With PET-OMAD-S (machine-learned potential), we obtain for BaMgSn2Te4 (P2/m) a volume of the conventional unit cell (Z = 1) of 263.7 Å³.

With PET-OMAD-S (machine-learned potential), we obtain for Ca2RuGa (R3m) a volume of the conventional unit cell (hexagonal axes) of 337.2 Å³, a number of atoms in the cell of 12 and a volume per atom of 28.10 Å³.

With DFT-r2SCAN, we obtain for Ta6Mo5Cr (Immm) a volume of the conventional unit cell of 396.2 Å³ and a number of formula units Z of 2.

Calculations on MgAg5Ga6 (C2/m) with DFT-r2SCAN yield a volume of the conventional unit cell (24 atoms) of 413.9 Å³.

Calculations on MgZn5Te2Se4 (Cm) with DFT-PBEsol yield a volume of the conventional unit cell of 595.3 Å³ and a number of atoms in the cell of 24.

With WC, we obtain for Cu3Ga (P6_3/mmc) a volume of the conventional unit cell (Z = 2) of 96.45 Å³ and a volume per atom of 12.06 Å³.

Calculations on SnSiC (Cm) with r2SCAN+SOC yield a volume of the conventional unit cell (12 atoms) of 201.2 Å³.

With HISS, we obtain for AlPt (Pmma) a volume of the conventional unit cell of 57.05 Å³ and a number of formula units Z of 2.

Calculations on Y3Ag3Au2 (P-62m) with DFT-r2SCAN yield a volume of the conventional unit cell of 181.0 Å³ and a number of atoms in the cell of 8.

With DFT-r2SCAN, we obtain for B3O2F5 (P2_1) a volume of the conventional unit cell (20 atoms) of 230.6 Å³.

With DFT-PBEsol, we obtain for B2 YZn (Pm-3m) a volume of the conventional unit cell (Z = 1) of 43.67 Å³.

With DFT-r2SCAN, we obtain for ordered Hf0.75Ti0.25As (P3m1) a volume of the conventional unit cell of 153.4 Å³ and a number of atoms in the cell of 8.

Calculations on Li6AsPO8 (P23) with SevenNet-0 (machine-learned potential) yield a volume of the conventional unit cell (Z = 1) of 166.2 Å³.

Calculations on LiPbBr3 (Pnma) with r2SCAN+rVV10 yield a volume of the conventional unit cell (20 atoms) of 528.0 Å³.

With DFT-r2SCAN, we obtain for RbLi2AsS4 (I-42m) a volume of the conventional unit cell (16 atoms) of 377.1 Å³.

Calculations on CoNi2Pt (P2/m) with EAM (force field) yield a volume of the conventional unit cell of 46.47 Å³ and a number of atoms in the cell of 4.